Computed values

orthorhombic diarsenic pentoxide by r2SCAN+rVV10 => mass density 4.52 g/cm^3, decomposition energy (negative if stable) -155 meV per atom, crystal binding energy relative to isolated atoms 4.17 eV/atom; vs experiment: cohesive energy = 4.32 eV per atom; As2O5 (phase not stated): density = 4.32 g/cm³ (described as amorphous powder)
Cr2SnTe5 (space group #143) by r2SCAN+rVV10 => mass density 6.29 g/cm^3, decomposition energy (negative if stable) 36 meV per atom, crystal binding energy relative to isolated atoms 3.26 eV/atom, D(E_F) 0.37 per eV per atom
Sc3CS2 (space group #164) by r2SCAN => mass density 3.64 g/cm^3, decomposition energy (negative if stable) 39 meV per atom, crystal binding energy relative to isolated atoms 6.01 eV/atom, D(E_F) 0.28 per eV per atom
Cd4ZnS5 (space group #160) by r2SCAN => mass density 4.64 g/cm^3, decomposition energy (negative if stable) 24 meV per atom, crystal binding energy relative to isolated atoms 2.87 eV/atom